DFT results

Q: What does r2SCAN+rVV10 give for the rhombohedral TlSbTe2(0001)/trigonal Mg4Ta2O9(0001) interface?
A: The interfacial work of separation is 0.54 J/m2, the shortest nearest-neighbor distance across the interface is 2.59 Å and the interface dipole Δ is 1.23 eV.

Q: What does r2SCAN+rVV10 give for SrO-terminated SrTiO3(001) with a Sn(100) overlayer (remark: this method failed a lab check: a work of adhesion's change between two substrates)?
A: The interfacial work of separation is 0.60 J/m2, the adhesion work (no more than twice the surface energy of the metal) is 0.60 J/m2 and the contact angle is 89 °.

Q: What does r2SCAN+rVV10 give for the tetragonal AgIn5Se8(001)/cubic AlAs(110) interface?
A: The interfacial work of separation is 0.279 J/m2, the shortest nearest-neighbor distance across the interface is 2.62 Å and the interface dipole Δ is 0.555 eV.

Q: What does r2SCAN+rVV10 give for the zinc-blende ZnTe(110)/hexagonal Na3As(0001) interface?
A: The interfacial work of separation is 0.414 J/m2, the shortest nearest-neighbor distance across the interface is 2.34 Å and the interface dipole Δ is 1.49 eV.

Q: What does r2SCAN+rVV10 give for the α-V2C(110)/tetragonal PtS(101) interface (remark: this method failed a lab check: work of separation)?
A: The interfacial work of separation is 4.20 J/m2.

Q: What does r2SCAN+rVV10 give for the cubic SrCl2(111)/rhombohedral RbHoSe2(0001) interface?
A: The interfacial work of separation is 0.122 J/m2, the shortest nearest-neighbor distance across the interface is 3.48 Å and the interface dipole Δ is 0.312 eV.

Task: estimate the r2SCAN+rVV10 result for P63/mmc VP(10-10) on Pm-3m Ti3AlC(110).
Answer: interfacial work of separation 3.63 J/m2, shortest nearest-neighbor distance across the interface 2.24 Å and contact potential difference Φ(film) − Φ(substrate) 1.64 eV

Task: estimate the r2SCAN+rVV10 result for BaWO4(101) with a Cr(110) overlayer (remark: this method failed a lab check: a work of adhesion's change between two substrates).
Answer: interfacial work of separation 0.74 J/m2, adhesion work (no more than twice the surface energy of the metal) 0.74 J/m2 and contact angle 140 °

Q: What does r2SCAN+rVV10 give for the β-W(111)/rhombohedral PdCoO2(0001) interface?
A: The interfacial work of separation is 6.07 J/m2, the shortest nearest-neighbor distance across the interface is 2.50 Å and the contact potential difference Φ(film) − Φ(substrate) is -0.13 eV.

Task: estimate the r2SCAN+rVV10 result for Sn-terminated Ti2SnC(0001) with a Nb(110) overlayer.
Answer: interfacial work of separation 3.65 J/m2, adhesion work (no more than twice the surface energy of the metal) 3.65 J/m2, contact angle 62 ° and interlayer distance at the interface 2.38 Å

Task: estimate the r2SCAN+rVV10 result for the anti-ThCr2Si2-type Gd2BiO2(101)/cubic BeS(110) interface (remark: this method failed a lab check: work of separation).
Answer: interfacial work of separation 0.847 J/m2

Task: estimate the r2SCAN+rVV10 result for the orthorhombic ZnSb(010)/tetragonal InGaAs2(100) [zincblende (110)] interface.
Answer: interfacial work of separation 0.92 J/m2, shortest nearest-neighbor distance across the interface 2.39 Å and interface dipole Δ -0.36 eV